DFT results

BaLi2GeS4 [P-421m, tetragonal] by PBEsol => unit cell volume (Z = 2) 377.4 Å³, volume per atom 23.59 Å³
LaH2I [P-3m1, trigonal] by r²SCAN+rVV10 => volume of the conventional unit cell (8 atoms) 166.2 Å³
Al2NP [P-6m2, hexagonal] by MACE-MPA-0+D3(BJ) (machine-learned potential) => volume of the conventional unit cell (4 atoms) 62.72 Å³
ZnInCl3 [P1, triclinic] by rev-vdW-DF2 => cell volume V (10 atoms) 274.3 Å³
YNiC2 [Amm2, orthorhombic] by vdW-DF-C09 => unit cell volume 95.00 Å³, number of formula units Z 2
LaTiNbO6 [C2, monoclinic] by PBE => unit cell volume 483.5 Å³, number of formula units Z 4
LiNiO2 [P21/c] by BEEF-vdW => unit cell volume 69.76 Å³, number of atoms in the cell 8
Mg3ZnS3Te [Pm] by r²SCAN+rVV10 => volume of the unit cell 191.8 Å³, number of formula units Z 1
YPd2Si [Pnma, orthorhombic] by r2SCAN => cell volume (16 atoms) 280.5 Å³
La2BiTe [R-3m, rhombohedral] by r²SCAN+rVV10 => unit-cell volume (hexagonal axes) 420.7 Å³, number of atoms in the cell 12, volume per atom 35.06 Å³
Hf3Si2 [P4/mbm, tetragonal] by PBE => cell volume 181.3 Å³, number of atoms in the cell 10
Ge3As2Te6 [Cm, monoclinic] by rev-vdW-DF2 => unit cell volume 607.9 Å³, number of atoms in the cell 22, volume per atom 27.63 Å³
ScRhCuAl [F-43m, cubic] by SevenNet-0 (machine-learned potential) => unit-cell volume 242.3 Å³, number of atoms in the cell 16
Rb4K2AsP [C2/m, monoclinic] by PBEsol => unit cell volume (32 atoms) 1231 Å³
orthorhombic tungsten monoboride by optB86b-vdW => volume of the conventional unit cell 83.28 Å³, number of formula units Z 4
tausonite (strontium titanate) by LDA => cell volume V 57.57 Å³, number of formula units Z 1, volume per atom 11.51 Å³